First-principles data

La₂CuSi (Pmmm) by optB88-vdW → unit cell volume (Z = 1) 99.49 Å³
ordered Mg₀.₅Cd₀.₅Se₀.₂₅Te₀.₇₅ (Fmm2) by PBEsol → unit cell volume (32 atoms) 1024 Å³
LaRuBiO₆ (P312) by MACE-MPA-0 (machine-learned potential) → unit cell volume (Z = 1) 136.2 Å³, volume per atom 15.13 Å³
monoclinic gallium(III) oxide by LDA → unit cell volume (Z = 4) 204.4 Å³
AgBi2Te4 (C2/m) by r²SCAN+rVV10 → unit cell volume (28 atoms) 882.6 Å³
rubidium cyanate (Cm) by r²SCAN+rVV10 → unit cell volume (8 atoms) 142.8 Å³, volume per atom 17.85 Å³
YI₂Cl (C2/m) by r²SCAN+rVV10 → unit cell volume (Z = 4) 638.9 Å³
Sr₃Cu₂Mg₂P₄ (P-3m1) by OFR2 → unit cell volume 234.6 Å³, number of atoms in the cell 11
AgCu7O4 (C2/m) by PET-OMat-S (machine-learned potential) → unit cell volume (24 atoms) 330.1 Å³, volume per atom 13.75 Å³
ordered Mg₀.₂Cd₀.₆Hg₀.₂Se₀.₂Te₀.₈ (Cm) by MACE-MPA-0+D3(BJ) (machine-learned potential) → unit cell volume 671.2 Å³, number of atoms in the cell 20, volume per atom 33.56 Å³
Sr₂Pt₄GeSb₃ (P-4m2) by SevenNet-l3i5 (machine-learned potential) → unit cell volume (Z = 1) 232.4 Å³
RuNiGaSi (Pmmm) by HSE06 → unit cell volume (Z = 1) 48.98 Å³, volume per atom 12.25 Å³
BaSrSn (F-43m) by r2SCAN → unit cell volume 558.0 Å³, number of formula units Z 4
CuWMoAl (F-43m) by EAM (force field) → unit cell volume (16 atoms) 251.6 Å³
δ-Ce₁₁O₂₀ by r2SCAN → unit cell volume (Z = 1) 456.9 Å³, volume per atom 14.74 Å³
AgMg₂ (P6₃/mmc) by PET-OMAD-S (machine-learned potential) → unit cell volume 242.2 Å³, number of atoms in the cell 12, volume per atom 20.18 Å³
BaBiVO₅ (Cm) by r²SCAN+rVV10 → unit cell volume 504.3 Å³, number of formula units Z 4
Nb₅Ru (P4/mmm) by PBEsol → unit cell volume 100.7 Å³, number of atoms in the cell 6
SrAcInO₄ (I4mm) by PBEsol → unit cell volume (Z = 2) 218.3 Å³, volume per atom 15.60 Å³
TaVCSi (R3m) by PET-OMat-S (machine-learned potential) → unit cell volume (hexagonal axes, 12 atoms) 154.8 Å³
LiPrPtSn (F-43m) by r2SCAN → unit cell volume 325.9 Å³, number of formula units Z 4
ordered Zn₀.₇₅Cd₀.₂₅S (P-43m) by PBEsol → unit cell volume 163.9 Å³, number of atoms in the cell 8
Cs7Pb2Bi3Sb6 (R3m) by r²SCAN+rVV10 → unit cell volume (hexagonal axes, 54 atoms) 2155 Å³
Gd2ZnGeO6 (P21/c) by r2SCAN → unit cell volume 226.8 Å³, number of atoms in the cell 20
Rb₄MgU₃O₁₂ (Im-3m) by r2SCAN → unit cell volume 626.8 Å³, number of atoms in the cell 40
Nb₂Ir₂In (P4/mbm) by r2SCAN → unit cell volume 175.0 Å³, number of atoms in the cell 10
Li4NBr (P-43m) by revPBE → unit cell volume 134.7 Å³, number of formula units Z 1
HfTaSi₂O₇ (C2) by PBEsol → unit cell volume (Z = 2) 256.7 Å³
Ga2BAs3 (P3m1) by MACE-MPA-0 (machine-learned potential) → unit cell volume (6 atoms) 123.1 Å³, volume per atom 20.52 Å³
alpha-scandium by r2SCAN → unit cell volume (2 atoms) 49.82 Å³
ZnVO3 (Pnma) by MACE-MPA-0 (machine-learned potential) → unit cell volume 202.9 Å³, number of formula units Z 4
Mg₂FeVO₆ (P4/mmm) by PBEsol → unit cell volume 101.4 Å³, number of formula units Z 1, volume per atom 10.14 Å³